Simulation summary

Task: estimate the r2SCAN+D3(BJ) result for GaCl [C2/m].
Answer: softest optical mode frequency at q = 0 (negative if unstable) 60.82 cm^-1

Q: What does PET-MAD-S 1.6 (machine-learned potential) give for CaAuAs [P-6m2, no. 187] (+1.5% uniaxial strain along [1-100])?
A: The softest optical mode frequency at q = 0 (negative if unstable) is 47.73 cm^-1.